DFT-PBEsol predicts that Nb12O29 in C2/m (-1.6% (100) biaxial strain) has a near-Fermi-level density of states (DOS, window half-width ≈ 0.4 eV) of 0.177 states/eV per atom, a strain energy Es of 6.299 meV/atom and a mean biaxial stress (tension positive) of -4.490 GPa.
DFT-r2SCAN gives Al on Si's site next to interstitial O in diamond cubic Si in Fd-3m a metastable (+/0) CTL above the VBM of -0.15 eV and a metastable (0/-) CTL above the VBM of 0.12 eV.